DFT results

formula & symmetry & case & method & defect formation energy E^f for a mid-gap Fermi level [eV] \\
\hline
M'-YTaO4 & P2/c & interstitial H, in the growth that favours it most & r²SCAN with HSE06 band edges & 0.84 \\